CaPr2Sc2O7 in Cmc2_1 by r²SCAN+rVV10 (remark: 4f moments left out) → net moment 0.00 μB per atom
Rb2Pu2Br7 in Cmmm by r²SCAN+rVV10 → net moment 1.00 μB per atom
KSr(CO3)F in P-6m2 by DFT-r2SCAN → net moment 0.00 μB per atom
Ce2S2Te in I4/mmm by DFT-HSE06 → net moment 0.40 μB per atom
CoTeO4 in P21/c by r²SCAN+U → net moment 0.00 μB per atom
Zr2AgC in R-3m by DFT-r2SCAN → net moment 0.17 μB per atom
Cs2TlVF6 in R-3m by r²SCAN+U → net moment 0.20 μB per atom
beta-Mn2GeO4 by DFT-r2SCAN → net moment 0.00 μB per atom
CrPd5Bi in P4/mmm by DFT-r2SCAN → net moment 0.00 μB per atom
Au2InGa in P21/m by DFT-r2SCAN → net moment 0.00 μB per atom
ScNbCoRu in F-43m by DFT-r2SCAN → net moment 0.28 μB per atom
Ni3Pt5 in P-3m1 by DFT-r2SCAN (remark: the magnetic order is undecided) → net moment 0.50 μB per atom
Sn2RuSe6 in Pm by r²SCAN+rVV10 → net moment 0.00 μB per atom
SrY4Si3O13 in P2_1/m by DFT-r2SCAN → net moment 0.00 μB per atom
Co2Se3S in C2/m by r²SCAN+rVV10 → net moment 0.00 μB per atom
Fe2NiB in I-4 by r²SCAN+rVV10 → net moment 1.38 μB per atom
Sn2VMo2Te10 in P-3m1 by TM → net moment 0.11 μB per atom
MnCo2Ga3 in P4/mmm by HISS → net moment 1.26 μB per atom
NaLi3MnN3 in R-3 by DFT-r2SCAN → net moment 0.12 μB per atom
C40 NbSi2 in P6_222 by r²SCAN+rVV10 → net moment 0.00 μB per atom
Sc2Fe3Si in P6_3/mmc by DFT-r2SCAN → net moment 0.00 μB per atom
Rb2KRuOF5 in I4mm by DFT-r2SCAN → net moment 0.00 μB per atom
HoIn in Pm-3m by DFT-r2SCAN (remark: 4f moments left out) → net moment 0.00 μB per atom
LaY2Fe9 in R-3m by DFT-r2SCAN → net moment 1.62 μB per atom